formula	symmetry	functional	longest distance from B to its first shell of neighbours [Å]
InGaB2N4	Amm2	DFT (r2SCAN)	1.789